Crystal  Space group  Functional  Mean imaginary part of the interband dielectric function from 800 to 2500 nm
Hf3Pd2Zn  P4mm  r²SCAN  44
LaFe2C2  Fddd  r²SCAN  32
Sc2CuN  Cmcm  r²SCAN  25
NiSbAs  Pmn2_1  r²SCAN  27
Zr6AlSn  P-6m2  r²SCAN  49
MgIn4Sn  P-6m2  r²SCAN  79
Ti6C4P  Cmcm  r²SCAN  32
Pd9Cu2Sb  P4/mmm  r²SCAN  67
La2Pd4ZnAs3  P-4m2  r²SCAN  28
MgRu3B4  Cmcm  r²SCAN  15
HfIr2Pd  P4/mmm  r²SCAN  33
TaFe2Ir  P4/mmm  r²SCAN  39